Simulation summary

When ScLu$_{3}$C$_{2}$Cl$_{4}$ (Pm) is calculated with r²SCAN+D3(BJ), the Lu–neighbour distance averaged over the 6 closest atoms is 2.548 angstrom and the Sc–neighbour distance averaged over the 6 closest atoms is 2.500 angstrom.